CdSb-type zinc monoarsenide | PBEsol+D3(BJ) | computed direct band gap: 0.592 eV
Ga7PAs5Sb [R3m] | r²SCANh+SOC | computed direct band gap: 0.361 eV